DFT results

According to DFT-r2SCAN, 99Ru Mössbauer spectroscopy of orthorhombic Nb$_6$Mo$_5$Ru (Immm, #71) has an isomer shift against Ru metal (Ru) of 0.06 mm/s and a quadrupole coupling (Ru) of 0.02 mm/s.
At the r²SCAN with HSE06 band edges level, N$_\text{O}$ in double perovskite La$_2$MgTiO$_6$ (Wyckoff 4e, x = 0.26, y = 0.71, z = 0.04) (remark: further charges may be stable) shows a transition level above valence band (+3/+2) of 1.25 eV, a transition level below conduction band (+3/+2) of 3.69 eV, a transition level above valence band (+2/0) of 1.45 eV, a transition level below conduction band (+2/0) of 3.49 eV, a transition level above valence band (0/-1) of 1.80 eV and a transition level below conduction band (0/-1) of 3.14 eV.
According to r²SCAN+DMFT at 600 K with a fixed double counting, tetragonal Mn$_4$Ge (I4/m, #87) (double counting: fixed, kelvin: 600) has a magnetic ions' share of the states at the poorer edge of the gap by DMFT, taken as 0 if there is no gap or a wide band sets it of 0.00 %.
According to DFT-r2SCAN, monoclinic La$_3$Fe$_2$C$_6$ (P2$_1$/m, #11) has an elastic constant (C44) of 27.2 GPa, an elastic constant (C55) of 60.5 GPa, an elastic constant (C66) of 26.5 GPa, an elastic constant (C15) of -7.5 GPa, an elastic constant (C25) of -4.2 GPa and an elastic constant (C35) of 16.0 GPa.
According to r²SCAN+rVV10, orthorhombic Ag$_3$Sn(001) on orthorhombic PbZrO$_3$(011) has a shortest distance across of 2.13 Å and an interface dipole of 0.486 eV.
According to DFT-r2SCAN, Sr8Au2In (C2/m) has a field gradient Vzz (In) of 0.71 ×10²¹ V/m², a field gradient's asymmetry (In) of 0.88, a quadrupole coupling size (In) of 13.3 MHz and a highest NQR line (In) of 2.07 MHz.
At the r²SCAN+U level, triclinic NaTi$_4$O$_8$ (P-1, #2) shows an energy above hull of 0.0 meV/atom and a density of 3.87 g/cm³.
According to DFT-r2SCAN, orthorhombic Zr$_2$Cu$_3$Ga (Fmmm, #69) has a resistivity times mean free path along worst axis of 22.3 ×10⁻¹⁶ Ω m².